orthorhombic Rh5Al6 (Immm) | r2SCAN meta-GGA | orbital-resolved DOS at E_F for Rh 4d (eV⁻¹ per Rh atom): 0.31 | orbital-resolved DOS at E_F for Al 3p (eV⁻¹ per Al atom): 0.22
tetragonal Sr3O(CO4) (I4/mcm), hole transport | r²SCAN+SOC | thermopower at 600 K for a doping level of 1e+18 cm⁻³: 733 μV K⁻¹ | thermopower at 600 K for a doping level of 1e+19 cm⁻³: 535 μV K⁻¹ | thermopower at 600 K for a doping level of 1e+20 cm⁻³: 343 μV K⁻¹ | thermopower at 600 K for a doping level of 1e+21 cm⁻³: 182 μV K⁻¹
orthorhombic KEu2CuS6 (Fddd) | r2SCAN meta-GGA | d_NN(S–S): 2.09 Å | distance between the nearest copper and sulfur atoms: 2.27 Å | distance between the nearest europium and sulfur atoms: 2.81 Å | distance between the nearest potassium and sulfur atoms: 3.20 Å
tetragonal BaLa2Cr2O7 (I4/mmm) | r²SCAN+U | electron effective mass m*: 1.00 m₀
rhombohedral Bi2MnSnO6 (R3) | r²SCAN+U | Néel temperature: 3.4 K | molecular-field ordering temperature: 9.7 K | Curie–Weiss temperature: -27 K
RbErS2(10-14)/SrBiO3(010) interface | r²SCAN+rVV10 with HSE06 band edges (remark: 4f levels left out) | E_v(film) - E_v(substrate): 0.0868 eV | E_c(film) - E_c(substrate): 2.16 eV
cubic MgInGaSn (F-43m) | r2SCAN meta-GGA | Re ε_r at 633 nm wavelength: -47 | imaginary relative permittivity (2nk) at 633 nm: 19
monoclinic aluminium trichloride (C2/m) | SCAN | computed E_g (direct): 6.02 eV